{"formula": "BN", "sg": "F-43m", "experiment": "thermal conductivity 740 W/(m K) (cubic, 296 K)", "xc": "PBEsol", "mean phonon thermal conductivity κph at a temperature of 300 K [W/(m K)]": 889.9, "average lattice thermal conductivity of the isotopically pure crystal at 300 K [W/(m K)]": 1877}
{"formula": "GaAl2P2As", "sg": "P3m1", "case": "+3% biaxial strain in the (0001) plane", "xc": "PET-MAD-S 1.6 (machine-learned potential)", "mean phonon thermal conductivity κph at a temperature of 300 K [W/(m K)]": 34.31, "in-plane (⊥ c) lattice thermal conductivity at 300 K [W/(m K)]": 38.14, "lattice thermal conductivity κL along c at 300 K [W/(m K)]": 26.66, "average lattice thermal conductivity of the isotopically pure crystal at 300 K [W/(m K)]": 34.80}
{"formula": "disodium oxide", "sg": "Fm-3m", "xc": "PBEsol", "mean phonon thermal conductivity κph at a temperature of 300 K [W/(m K)]": 8.166, "average lattice thermal conductivity of the isotopically pure crystal at 300 K [W/(m K)]": 8.167}
{"formula": "CaMg2SbAs", "sg": "P3m1", "case": "1 + 1 superlattice", "xc": "PBEsol", "mean phonon thermal conductivity κph at a temperature of 300 K [W/(m K)]": 3.630, "in-plane (⊥ c) lattice thermal conductivity at 300 K [W/(m K)]": 3.755, "lattice thermal conductivity κL along c at 300 K [W/(m K)]": 3.380, "average lattice thermal conductivity of the isotopically pure crystal at 300 K [W/(m K)]": 3.658}
{"formula": "GaAlSb2", "sg": "P-4m2", "case": "+1.5% biaxial strain in the (001) plane", "xc": "PET-OMat-S+D3(BJ) (machine-learned potential)", "mean phonon thermal conductivity κph at a temperature of 300 K [W/(m K)]": 30.41, "in-plane (⊥ c) lattice thermal conductivity at 300 K [W/(m K)]": 31.20, "lattice thermal conductivity κL along c at 300 K [W/(m K)]": 28.84, "average lattice thermal conductivity of the isotopically pure crystal at 300 K [W/(m K)]": 31.01}
{"formula": "Ga3P2N", "sg": "I-4m2", "xc": "PET-MAD-S 1.6 (machine-learned potential)", "mean phonon thermal conductivity κph at a temperature of 300 K [W/(m K)]": 31.63, "in-plane (⊥ c) lattice thermal conductivity at 300 K [W/(m K)]": 32.80, "average lattice thermal conductivity of the isotopically pure crystal at 300 K [W/(m K)]": 32.67}
{"formula": "zinc blende beryllium sulphide", "xc": "PET-OMAD-S (machine-learned potential)", "mean phonon thermal conductivity κph at a temperature of 300 K [W/(m K)]": 203.9, "average lattice thermal conductivity of the isotopically pure crystal at 300 K [W/(m K)]": 226.1}
{"formula": "lithia", "sg": "Fm-3m", "case": "+1.2% biaxial strain in the (111) plane", "xc": "PET-OMat-S (machine-learned potential)", "mean phonon thermal conductivity κph at a temperature of 300 K [W/(m K)]": 17.05, "in-plane (⊥ c) lattice thermal conductivity at 300 K [W/(m K)]": 16.30, "lattice thermal conductivity κL along c at 300 K [W/(m K)]": 18.57, "average lattice thermal conductivity of the isotopically pure crystal at 300 K [W/(m K)]": 17.55}